Calculated properties

compound; symmetry; case; theory; remark; result
CdZnTe2; Cm; electrons; HSE06+SOC; -; "Seebeck coefficient at 300 K (doping 1e+18 per cm³) -214 μV/K; Seebeck coefficient at 300 K (doping 1e+19 per cm³) -72 μV/K"
Ti3Ni4Al2; P-3m1; -; DFT (r2SCAN); metallic, and in good metals electrons carry most of the heat; "electronic thermal conductivity by Wiedemann Franz at 300 K 5.8 W/(m K); bulk over shear modulus 2.89; longitudinal sound speed 6.26 km/s; transverse sound speed 3.04 km/s; mean sound speed 3.42 km/s; Debye temperature 434 K; minimum lattice thermal conductivity 1.2 W/(m K)"
C34H30N4O2; P-1; -; r²SCAN+rVV10; -; formation energy -0.07 eV/atom
non-crystalline Sb₃Se₂; -; -; r²SCAN+rVV10; "a learned potential made the glass; its conductivities tend to be high"; "Cahill-Pohl minimum thermal conductivity at 300 K 0.29 W/(m K); Cahill-Pohl minimum thermal conductivity at high temperature 0.29 W/(m K); longitudinal speed of sound 2.47 km/s; transverse speed of sound 1.34 km/s"
FrAm(SO4)2; P-1; -; DFT (r2SCAN); -; "electrons per atom (filled shells, O 2p) 4.8; band centre from the valence band top (filled shells, O 2p) -4.34 eV"
Hf2TiNi4Sb4; I-42m; -; DFT (r2SCAN); signs depend on the cell's orientation; "electrons' part of the Pockels coefficient (r41) 1.33 pm/V; electrons' part of the Pockels coefficient (r63) 1.29 pm/V"
InGa₃Te₂S₂; P3m1, no. 156; [11̄00], [112̄0] shear strain component = +3.38%; optPBE-vdW; without LO-TO splitting; highest zone-center phonon frequency 280 cm-1
CaLaY₂Fe; P4/mmm, no. 123; -; r²SCAN+SOC; -; magnetic anisotropy energy 0.17 meV per magnetic atom
NbVC; Cmmm; -; DFT (PBEsol); -; lowest optical phonon at the zone centre (negative if imaginary) -86.28 cm⁻¹
CuAu-ordered GaAlN₂; P4̄m2, no. 115; aluminum-site magnesium, defect formation energy minimized over growth conditions; r²SCAN with HSE06 band edges; further charges may be stable; "formation energy with Fermi level at valence band top (charge 0) 2.21 eV; formation energy with Fermi level at valence band top (charge -1) 3.01 eV"
W3Al2GeSi3; C2; -; DFT (r2SCAN); -; states at Fermi level with spin-orbit coupling 0.39 per eV per atom
Au₂UI₈; P1̄, no. 2; -; r²SCAN+rVV10; -; "mean Bader charge (Au) 0.03 e; mean Bader charge (U) 1.94 e; mean Bader charge (I) -0.25 e"